- rubidium rhodium oxide Rb4RhO4 (I4/m, #87): r²SCAN shifted to the HSE06 gap static refractive index n(0) 1.88, high-frequency dielectric constant 3.53, n at 589 nm 2.02, birefringence in the long-wavelength limit 0.312, birefringence at 589 nm 0.420, lowest photon energy with direct absorption coefficient α_dir ≥ 1 μm⁻¹ 2.71 eV
- NbW3(PO4)6 (P1, #1): r²SCAN+U shifted to the HSE06 gap calculated optical absorption onset relative to E_g 0.11 eV, lowest photon energy with direct absorption coefficient α_dir ≥ 10 μm⁻¹ 3.76 eV, absorption coefficient at 589 nm from direct transitions 1.8 per μm, photovoltaic efficiency limit of a 0.5 μm film from direct optical transitions 8.9 %
- Hf6Al3CN2 (C2/m): PET-OMAD-S (machine-learned potential) lowest ω_opt(Γ) (< 0 if imaginary) 103.1 cm^-1
- palladium platinum germanide Pd6PtGe (Cmmm, #65): r2SCAN meta-GGA N(E_F) including spin-orbit coupling 0.85 per eV per atom